Calculated properties

r²SCAN run on orthorhombic LiSc(BH4)4 in Ccc2, No. 37 finished: average volume per atom = 9 Å³/atom
r²SCAN+U run on monoclinic NaLiWF6 in C2/c, No. 15 finished: average volume per atom = 13 Å³/atom
GGA-PBEsol run on orthorhombic Cd2HgSe3 in Imm2, No. 44 finished: average volume per atom = 29 Å³/atom
r²SCAN+rVV10 run on monoclinic BiSb3Te6 in P21/m, No. 11 finished: average volume per atom = 35 Å³/atom
r²SCAN+rVV10 run on MgBeTe2 in Pca21 finished: average volume per atom = 27 Å³/atom
r²SCAN run on La3Pd3Ga8 in Immm finished: average volume per atom = 20 Å³/atom
HSE run on monoclinic ordered Ga0.25Al0.75N in Pm, No. 6 finished: average volume per atom = 11 Å³/atom
r²SCAN+U+rVV10 run on trigonal K3TlMn2Cl9 in P-3m1, No. 164 finished: average volume per atom = 27 Å³/atom
HSE run on V3PtN in Pm-3m finished: average volume per atom = 12 Å³/atom
r²SCAN+rVV10 run on orthorhombic PmHg2Te in Cmcm, No. 63 finished: average volume per atom = 27 Å³/atom
HSE run on tetragonal BeZn4Se5 in I-4, No. 82 finished: average volume per atom = 22 Å³/atom
SevenNet-l3i5 (machine-learned potential) run on tetragonal Ba2Zn2OSe2F2 in I4/mmm, No. 139 finished: average volume per atom = 20 Å³/atom